Computed values

At the DFT-HSE06 level, tetragonal SrCuH$_{4}$ (space group I4/mcm) shows a conventional cell volume of 294.2 Å³, a number of atoms in the cell of 24 and a volume per atom of 12.26 Å³. According to r2SCAN+U, tetragonal CuCrO$_{4}$ (space group I$\bar{4}$) has a conventional cell volume of 168.7 Å³, a number of formula units Z of 2 and a volume per atom of 14.06 Å³. According to DFT (LDA), NbMo2WSe8 (space group Pmm2) has a conventional cell volume (Z = 1) of 238.7 Å³ and a volume per atom of 19.89 Å³. At the DFT-r2SCAN level, orthorhombic BiSc$_{6}$Se$_{4}$ (space group Cmcm) shows a conventional cell volume (Z = 4) of 955.7 Å³. At the PET-OMat-S (machine-learned potential) level, BeAg2SiTe4 (space group I-4) shows a conventional cell volume of 457.8 Å³, a number of atoms in the cell of 16 and a volume per atom of 28.61 Å³. At the DFT-r2SCAN level, trigonal SrRhOsO$_{6}$ (space group P312) shows a conventional cell volume of 124.2 Å³, a number of formula units Z of 1 and a volume per atom of 13.80 Å³. At the DFT-r2SCAN level, fluorite-type CoSi2 (space group Fm-3m) shows a conventional cell volume of 151.5 Å³ and a number of formula units Z of 4. At the PET-OMat-S (machine-learned potential) level, Ga4Sb3PS4 (space group Cm) (remark: doubtful: it relaxed to a cell whose proportions differ from the given one's by over 8%) shows a conventional cell volume (Z = 2) of 628.7 Å³. According to r2SCAN+D3(BJ), monoclinic In$_{4}$Ga$_{2}$ScAlN$_{8}$ (space group C2) has a conventional cell volume of 430.7 Å³, a number of atoms in the cell of 32 and a volume per atom of 13.46 Å³. At the r2SCAN+U level, monoclinic NiPdF$_{4}$ (space group P2$_{1}$/c) shows a conventional cell volume of 149.4 Å³ and a number of formula units Z of 2. According to AM05, cubic NaLiTe (space group F$\bar{4}$3m) has a conventional cell volume (Z = 4) of 340.2 Å³ and a volume per atom of 28.35 Å³. At the DFT-HSE06 level, Ta2Pt3 (space group I4/mmm) shows a conventional cell volume of 164.3 Å³ and a number of formula units Z of 2. According to DFT-PBE, monoclinic In$_{2}$AlBN$_{4}$ (space group Cm) has a conventional cell volume (16 atoms) of 188.6 Å³. According to DFT-r2SCAN, monoclinic Ta$_{2}$WN$_{3}$ (space group Cm) has a conventional cell volume (12 atoms) of 126.7 Å³ and a volume per atom of 10.56 Å³. At the vdW-DF-C09 level, tetragonal Sr$_{2}$PbO$_{4}$ (space group I4/mmm) shows a conventional cell volume (Z = 2) of 230.6 Å³. According to DFT-r2SCAN, tetragonal Ge$_{2}$Zn$_{3}$As$_{2}$O$_{2}$ (space group I4/mmm) has a conventional cell volume of 282.6 Å³ and a number of formula units Z of 2. According to DFT-PBEsol, tetragonal Zn$_{2}$Be$_{3}$Te$_{5}$ (space group I$\bar{4}$m2) has a conventional cell volume (20 atoms) of 485.9 Å³ and a volume per atom of 24.30 Å³. According to r2SCAN+rVV10, InAl2Sb3 (space group Cmc21) has a conventional cell volume of 739.4 Å³, a number of atoms in the cell of 24 and a volume per atom of 30.81 Å³. At the LAK level, trigonal InAl$_{5}$SbAs$_{5}$ (space group P3m1) shows a conventional cell volume (Z = 1) of 308.3 Å³. According to DFT-PBEsol, tetragonal Ag$_{2}$CdSiS$_{4}$ (space group I$\bar{4}$2m) has a conventional cell volume of 344.8 Å³ and a number of formula units Z of 2. According to DFT-r2SCAN, orthorhombic TmAcO$_{3}$ (space group Pnma) has a conventional cell volume of 308.0 Å³ and a number of atoms in the cell of 20. At the PET-OMat-S+D3(BJ) (machine-learned potential) level, orthorhombic ordered Ga$_{0.75}$Al$_{0.25}$As (space group Fmm2) shows a conventional cell volume of 733.0 Å³ and a number of atoms in the cell of 32. According to DFT-PBE, ZnO has a conventional cell volume (4 atoms) of 49.38 Å³. At the r2SCAN+U+rVV10 level, triclinic Rb$_{2}$InTiI$_{6}$ (space group P$\bar{1}$) shows a conventional cell volume of 423.1 Å³, a number of atoms in the cell of 10 and a volume per atom of 42.31 Å³.